Calculations on Cs₂Li₂CuGaSe₄ in No. 21 with r2SCAN meta-GGA yield a magnetic moment of 0.00 μB per formula unit.

With r²SCAN+rVV10, we obtain for ScSe in No. 194 a total spin moment per formula unit of 0.00 μB.

With r²SCAN+rVV10, we obtain for Li2CuBr2Cl in P-3m1 a total magnetization of 0.00 μB per formula unit.

Calculations on NbV₂Si in No. 131 with r2SCAN meta-GGA (remark: the magnetic order is undecided) yield a total spin moment per formula unit of 0.00 μB.

Calculations on spinel CdCr2O4 in Fd-3m with r2SCAN meta-GGA yield a magnetic moment of 0.00 μB/formula unit.

Calculations on Sr₃YCo₂O₈ in No. 38 with r2SCAN meta-GGA yield a magnetic moment of 4.97 μB per formula unit.

Calculations on Co₃ZnCr₂O₈ in No. 5 with r2SCAN meta-GGA yield a net magnetisation per formula unit of 0.00 μB.

With DFT (PBE), we obtain for MoWP2O10 in P4mm (remark: doubtful: the run may have ended in a false, metastable or unconverged electronic or spin state) a total magnetization of 0.00 μB per formula unit.

Calculations on CaMg₉FeCo in No. 187 with revPBE (remark: another spin order may be lower) yield a total magnetic moment of 3.02 μB/formula unit.

Calculations on MnFeCo3Pd3 in Pmmm with DFT-LDA (remark: doubtful; another spin order may be lower) yield a total magnetic moment of 9.96 μB/formula unit.

Calculations on NaCoW₂O₈ in No. 13 with PBE+U (remark: another spin order may be lower) yield a net moment per formula unit of 4.00 μB.

With DFT (PBEsol), we obtain for Ca₂Bi₂Mg₂O₉ in No. 165 a total magnetic moment of 0.00 μB per formula unit.

With r2SCAN meta-GGA, we obtain for PaV₄₄ in No. 139 (remark: the magnetic order is undecided) a total magnetic moment per formula unit of 0.05 μB.

Calculations on Mg₃PtCu₂ in No. 164 with r2SCAN meta-GGA yield a magnetic moment per formula unit of 0.00 μB.

With r²SCAN+rVV10, we obtain for CuHg₂InS₄ in No. 31 a magnetic moment of 0.00 μB/formula unit.

Calculations on Li2MnCl4 in Cmmm with r²SCAN+rVV10 yield a total spin moment of 0.00 μB per formula unit.

With r2SCAN meta-GGA, we obtain for TaNiIr₂ in No. 123 a magnetic moment per formula unit of 0.70 μB.

With r²SCAN+U, we obtain for ZnV2O6 in C2/c a magnetic moment per formula unit of 0.00 μB.

With vdW-DF3-opt2, we obtain for MgAl₂SbAsSe₄ in No. 156 a net magnetisation per formula unit of 0.00 μB.

Calculations on Ta₄Cr₃Pt₅ in No. 38 with DFT (PBE) yield a magnetic moment per formula unit of 0.00 μB.

With r2SCAN meta-GGA, we obtain for IrPt₇ in No. 225 a magnetic moment per formula unit of 0.00 μB.

With r2SCAN meta-GGA, we obtain for Zr₂CoP in No. 38 a total magnetization of 0.00 μB per formula unit.

Calculations on Ba₂UCuO₆ in No. 87 with HISS (remark: other calculations of this phase find no net moment) yield a total magnetic moment of 1.0 μB per formula unit.

With r2SCAN meta-GGA, we obtain for BaTh₂S₄ in No. 122 a total magnetic moment per formula unit of 0.00 μB.

Calculations on Y₂CoPt in No. 123 with HSE06 hybrid DFT (remark: another spin order may be lower) yield a total magnetic moment of 0.65 μB/formula unit.

Calculations on Ni₆Sn₂C in No. 225 with DFT (PBEsol) yield a net magnetisation per formula unit of 0.00 μB.

With revPBE, we obtain for Cr₃Ir in No. 223 (remark: in its own antiferromagnetic order) a net moment per formula unit of 0.00 μB.

With r²SCAN+rVV10, we obtain for Cs₂MgI₄ in No. 139 a magnetic moment of 0.00 μB per formula unit.

With r²SCAN+rVV10, we obtain for MgCdZn2Te4 in I-42m a net magnetisation per formula unit of 0.00 μB.

With DFT (PBE), we obtain for IrNi₂Cu in No. 139 (remark: doubtful; another spin order may be lower) a total magnetic moment of 0.94 μB per formula unit.

Calculations on CoNi₃O₄ in No. 10 with DFT (PBEsol) (remark: another spin order may be lower) yield a magnetic moment of 1.00 μB/formula unit.

Calculations on CuB₂GeO₆ in No. 148 with DFT (PBEsol) (remark: another spin order may be lower) yield a total spin moment of 1.0 μB per formula unit.